First-principles data

Ba₈P₅H in No. 82 was studied in r2SCAN with spin–orbit coupling, where its r2SCAN Eg w/ SOC equals 1.53 eV.
Within r2SCAN with spin–orbit coupling, Ag₂PbSnF₈ in No. 10 is found to have a r2SCAN Eg w/ SOC of 2.18 eV.
Within r2SCAN with spin–orbit coupling, C₁₆H₁₅NO₂S in No. 2 is found to have a r2SCAN Eg w/ SOC of 2.95 eV.
YAg(SeO₄)₂ in No. 148 was studied in r2SCAN with spin–orbit coupling, where its r2SCAN Eg w/ SOC equals 3.33 eV.